La₆Mg₅Y [Cmmm] by r2SCAN -> width of the energy range where the principal components of Re ε differ in sign 0.00 eV, average interband ε₂ between 800 and 2500 nm 40
ordered PbSe₀.₅Te₀.₅ [R-3m], -1.5% biaxial strain parallel to (0001) by optB88-vdW -> V/N 33 Å^3/atom
CaGa₂P₂ [P6₃/mmc] by r2SCAN -> energy separation between the two highest valence bands 1.34 eV
CsRbSiS3 [C2/m] by HSE06 -> calculated band gap 4.0 eV